Computed values

When HgCu2GeSe2S2 (Fmm2, No. 42) is calculated with r2SCAN + spin-orbit coupling (remark: The undoped crystal's own electrons and holes change the coefficient by 10 μV/K or more up to 10¹⁸ per cm³ at 300 K, up to 10¹⁹ at 600 K and up to 10²⁰ at 900 K, and the second set's often at heavier doping and lower temperature too. Those values, of which some even have their sign reversed, hang on the gap, and on giving electrons and holes the same relaxation time. r2SCAN usually makes a gap too narrow. HSE06 gives these bands a gap of 0.81 eV), the undoped thermopower at room temperature with ∇T along a is -212 μV/K, the undoped thermopower at 600 K with ∇T along a is -101 μV/K, the undoped thermopower at 900 K with ∇T along a is -88 μV/K, the intrinsic Seebeck coefficient along the b axis at room temperature is -268 μV/K, the intrinsic Seebeck coefficient along the b axis at 600 K is -133 μV/K and the intrinsic Seebeck coefficient along the b axis at 900 K is -111 μV/K.

When tin monoxide (Pca21, No. 29) is calculated with r2SCAN + spin-orbit coupling, the intrinsic S at 900 K is -338 μV/K.

We ran r2SCAN + spin-orbit coupling on Ga2CuAsSe2 (I-4m2, No. 119) (remark: The undoped crystal's own electrons and holes change the coefficient by 10 μV/K or more up to 10¹⁸ per cm³ at 300 K, up to 10¹⁹ at 600 K and up to 10²⁰ at 900 K, and the second set's often at heavier doping and lower temperature too. Those values, of which some even have their sign reversed, hang on the gap, and on giving electrons and holes the same relaxation time. r2SCAN usually makes a gap too narrow. HSE06 gives these bands a gap of 0.82 eV) and found that its undoped thermopower at room temperature with ∇T along a is -212 μV/K, its undoped thermopower at 600 K with ∇T along a is -108 μV/K, its undoped thermopower at 900 K with ∇T along a is -83 μV/K, its Seebeck tensor component Scc at room temperature without doping is -228 μV/K, its Seebeck tensor component Scc at 600 K without doping is -126 μV/K and its Seebeck tensor component Scc at 900 K without doping is -106 μV/K.

When Au2SrP4 (Fddd, No. 70) is calculated with HSE06 + spin-orbit coupling, the undoped thermopower at room temperature with ∇T along a is 198 μV/K, the undoped thermopower at 600 K with ∇T along a is 144 μV/K, the undoped thermopower at 900 K with ∇T along a is 125 μV/K, the intrinsic Seebeck coefficient along the b axis at room temperature is 296 μV/K, the intrinsic Seebeck coefficient along the b axis at 600 K is 132 μV/K and the intrinsic Seebeck coefficient along the b axis at 900 K is 79 μV/K.

We ran r2SCAN + spin-orbit coupling on MoLa3N5 (I4/mcm, No. 140) (remark: The undoped crystal's own electrons and holes change the coefficient by 10 μV/K or more up to 10¹⁹ per cm³ at 900 K, and the second set's often at heavier doping and lower temperature too. Those values hang on the gap, and on giving electrons and holes the same relaxation time. r2SCAN usually makes a gap too narrow. HSE06 gives these bands a gap of 1.48 eV) and found that its intrinsic S at 600 K is 145 μV/K and its intrinsic S at 900 K is 163 μV/K.

When Bi2Ge3Te6 (R-3m, No. 166) is calculated with r2SCAN + spin-orbit coupling (remark: The undoped crystal's own electrons and holes change the coefficient by 10 μV/K or more up to 10¹⁸ per cm³ at 300 K, up to 10²⁰ at 600 K and up to 10²⁰ at 900 K, and the second set's often at heavier doping and lower temperature too. Those values hang on the gap, and on giving electrons and holes the same relaxation time. r2SCAN usually makes a gap too narrow. HSE06 gives these bands a gap of 0.19 eV), the intrinsic S at room temperature is 154 μV/K and the intrinsic S at 600 K is 132 μV/K.

We ran r2SCAN + spin-orbit coupling on Ba2GeTe2Se2 (P21/m, No. 11) (remark: The undoped crystal's own electrons and holes change the coefficient by 10 μV/K or more up to 10¹⁸ per cm³ at 900 K, and the second set's often at heavier doping and lower temperature too. Those values hang on the gap, and on giving electrons and holes the same relaxation time. r2SCAN usually makes a gap too narrow. HSE06 gives these bands a gap of 1.42 eV) and found that its intrinsic S at 600 K is -23 μV/K and its intrinsic S at 900 K is -66 μV/K.

We ran HSE06 + spin-orbit coupling on Au2Tl2P2Se6 (C2/m, No. 12) and found that its intrinsic S at 900 K is -492 μV/K.